formula & symmetry & system & theory & result \\
\hline
BaCaMgTe₃ & Cmcm & biaxial ε∥ = -3%, (100) plane & HSEsol & calculated smallest direct gap 2.106 eV \\
LuAgOTe & P4/nmm & - & DFT (r2SCAN) & convex hull distance ΔE_hull 64 meV per atom; cohesive energy (E_coh) 5.03 eV atom⁻¹; ρ 8.97 g/cc; formation enthalpy with spin-orbit coupling -1.945 eV atom⁻¹ \\
LaZnGa & P6₃/mmc & - & DFT (PBEsol) & calculated band gap 0.00 eV \\
CdGaAlSe4 & I-4 & - & GW (G0W0@r²SCAN) & calculated band gap 3.13 eV \\
Ba2YS3 & C2/m & - & r²SCAN+rVV10 & elastic stiffness C44 48.6 GPa; elastic stiffness C55 48.9 GPa; elastic stiffness C66 36.9 GPa; elastic stiffness C15 -18.1 GPa; elastic stiffness C25 18.9 GPa; elastic stiffness C35 0.6 GPa \\
CrFeAl₁₂ & Amm2 & - & DFT (r2SCAN) & per-atom electron population of the occupied Cr(3d) states 5.7; occupied Cr 3d band center relative to the Fermi level -1.63 eV; per-atom electron population of the occupied Fe(3d) states 7.2; occupied Fe 3d band center relative to the Fermi level -1.81 eV; per-atom electron population of the occupied Al(3p) states 2.1; occupied Al 3p band center relative to the Fermi level -4.23 eV \\
Mg₂IrGe & P6₃/mmc & - & DFT (r2SCAN) & imaginary part of the interband dielectric function at 0.5 eV 1.3; imaginary part of the interband dielectric function at 0.75 eV 2.6; imaginary part of the interband dielectric function at 1 eV 14; imaginary part of the interband dielectric function at 1.25 eV 18; imaginary part of the interband dielectric function at 1.5 eV 13; imaginary part of the interband dielectric function at 2 eV 14 \\
FrYSiS₄ & P2₁2₁2₁ & - & r²SCAN+rVV10 & per-atom electron population of the occupied Y(4d) states 1.7; per-atom electron population of the occupied Si(3p) states 2.2; per-atom electron population of the occupied S(3p) states 4.8; barycentre of the filled part of the S 3p band referenced to the valence band edge Ev -1.78 eV \\
NaCaIrH6 & F-43m & at 300 K & DFT (r2SCAN) & phonon frequency below which 50% of the heat is carried 62 cm⁻¹; phonon frequency below which 90% of the heat is carried 151 cm⁻¹ \\
Ti₂MoFe₅B₂ & P4/mbm & - & DFT (r2SCAN) & Bader volume averaged over Ti sites 9.1 Å³; Bader volume averaged over Mo sites 13.8 Å³; Bader volume averaged over Fe sites 11.7 Å³; Bader volume averaged over B sites 8.2 Å³ \\
MgAg₂GeSe₄ & I4̄ & - & DFT (PBEsol) & calculated band gap 0.41 eV \\
Fe6IrSi & P4/mmm & - & DFT (r2SCAN) & size of the spin moment per iridium atom with spin-orbit interaction included 0.87 μ_B; total ms (with SOC) 16.57 μB per formula unit \\